P-4m2 AlInAs2(100) [zincblende (110)] on Pnnm InS(010) by r2SCAN+rVV10 → W_sep 1.22 J/m^2, shortest distance across the interface 2.24 angstrom, interface dipole (ID) -1.06 eV
cubic TbZn (100)/tetragonal SmSF (001) stack by r2SCAN+rVV10 (remark: this method failed a lab check: work of separation) → W_sep 1.68 J/m^2
orthorhombic Ag2BaSnSe4 (010)/rhombohedral KYS2 (0001) stack by r2SCAN+rVV10 → W_sep 0.24 J/m^2, shortest distance across the interface 3.32 angstrom, interface dipole (ID) 2.03 eV
hexagonal Ta2GaC (0001)/cubic TaN (100) stack by r2SCAN+rVV10 → W_sep 3.88 J/m^2, shortest distance across the interface 2.19 angstrom, CPD 2.04 eV
cubic ZnTe (110)/tetragonal AgInSe2 (110) stack by r2SCAN+rVV10 → W_sep 0.89 J/m^2, minimum film–substrate interatomic distance 2.41 angstrom, interfacial dipole step Δ_dip -0.19 eV
TiN(001) on NiGe(210) (MnP structure) by r2SCAN+rVV10 → W_sep 1.47 J/m^2, metal–substrate work of adhesion Wa (not exceeding 2σ_metal) 1.47 J/m^2, Young's contact angle 100 °, interfacial distance 2.46 angstrom
hexagonal Ta2GaC (0001)/tetragonal IrO2 (100) stack, lattice match 3 by r2SCAN+rVV10 → W_sep 5.68 J/m^2, shortest distance across the interface 1.91 angstrom, CPD -1.19 eV
cubic ScAs (100)/cubic TbAs (100) stack by r2SCAN+rVV10 → W_sep 0.66 J/m^2, shortest distance across the interface 2.93 angstrom, CPD 0.37 eV